Simulation summary

Crystal  Symmetry  Case  Functional  Remark  Result
TbOsGa$_{3}$  Pm$\bar{3}$m  -  r²SCAN  4f levels left out  energy above hull (E$_{hull}$) 8 meV/atom; electronic DOS g(E$_{F}$) 0.39 per eV per atom; unenhanced Sommerfeld coefficient γ 4.60 mJ/(mol K²); ρ 10.63 g/cm^3; spin-orbit-corrected formation energy per atom -0.555 eV/atom
Mg$_{2}$GeO$_{4}$  Fd$\bar{3}$m  -  r²SCAN  -  constant-volume heat capacity at 50 K 5.6 J/(mol K); constant-volume heat capacity at 100 K 32.2 J/(mol K); constant-volume heat capacity at 200 K 88.9 J/(mol K); constant-volume heat capacity at 298 K 123.2 J/(mol K); constant-volume heat capacity at 600 K 158.2 J/(mol K); constant-volume heat capacity at 1000 K 168.7 J/(mol K)
CsCuTeS$_{7}$  P2$_{1}$  -  r2SCAN+rVV10, quasi-harmonic to first order, at constant pressure, with the electrons' part, if any  -  constant-pressure heat capacity C$_{p}$ at 300 K computed with the r2SCAN functional 235 J/(mol K)
CaLa$_{4}$Al$_{2}$  R$\bar{3}$m  -  r²SCAN  -  energy above hull (E$_{hull}$) 67 meV/atom; E$_{coh}$ 3.79 eV/atom; electronic DOS g(E$_{F}$) 0.73 per eV per atom; unenhanced Sommerfeld coefficient γ 12.11 mJ/(mol K²); ρ 4.85 g/cm^3
CaIrO$_{3}$  P6$_{3}$22  -  r²SCAN  -  energy above hull (E$_{hull}$) 84 meV/atom; E$_{coh}$ 5.36 eV/atom; electronic DOS g(E$_{F}$) 0.43 per eV per atom; unenhanced Sommerfeld coefficient γ 5.05 mJ/(mol K²); ρ 6.89 g/cm^3; spin-orbit-corrected formation energy per atom -1.838 eV/atom
Mg$_{2}$NbIr  F$\bar{4}$3m  (110) surface plane, 4.5 Å thick film  PBEsol+DMFT  -  γ 7.524 mJ/(mol K²)
Sc$_{3}$Cu  Immm  -  r²SCAN  -  energy above hull (E$_{hull}$) 72 meV/atom; E$_{coh}$ 4.08 eV/atom; electronic DOS g(E$_{F}$) 0.92 per eV per atom; unenhanced Sommerfeld coefficient γ 8.68 mJ/(mol K²); ρ 3.96 g/cm^3
Bi3CmRu4O14  R-3m  -  r²SCAN  -  energy above hull (E$_{hull}$) 8 meV/atom; E$_{coh}$ 4.93 eV/atom; electronic DOS g(E$_{F}$) 0.26 per eV per atom; unenhanced Sommerfeld coefficient γ 0.73 ×10⁻⁴ k_B/K per atom; ρ 9.05 g/cm^3; net magnetic moment 6.63 μB per formula unit
ordered AgIn$_{0.5}$Ga$_{0.5}$Te$_{2}$  I$\bar{4}$2m  -  r2SCAN+rVV10  -  constant-volume heat capacity at 50 K 50.4 J/(mol K); constant-volume heat capacity at 100 K 79.2 J/(mol K); constant-volume heat capacity at 200 K 93.6 J/(mol K); constant-volume heat capacity at 298 K 96.8 J/(mol K); constant-volume heat capacity at 600 K 99.2 J/(mol K); constant-volume heat capacity at 1000 K 99.6 J/(mol K)
Hf$_{6}$RhBi$_{2}$  P$\bar{6}$2m  -  r²SCAN  -  energy above hull (E$_{hull}$) 0.0 meV/atom; E$_{coh}$ 5.74 eV/atom; electronic DOS g(E$_{F}$) 0.51 per eV per atom; unenhanced Sommerfeld coefficient γ 10.80 mJ/(mol K²); ρ 13.48 g/cm^3; spin-orbit-corrected formation energy per atom -0.366 eV/atom
MgIr$_{2}$In  Fm$\bar{3}$m  -  r²SCAN  -  energy above hull (E$_{hull}$) 15 meV/atom; E$_{coh}$ 4.92 eV/atom; electronic DOS g(E$_{F}$) 0.26 per eV per atom; unenhanced Sommerfeld coefficient γ 2.48 mJ/(mol K²); ρ 13.81 g/cm^3; spin-orbit-corrected formation energy per atom -0.298 eV/atom
Ti$_{6}$In$_{2}$N  P4/mmm  -  PBEsol+DMFT  -  γ 38.385 mJ/(mol K²)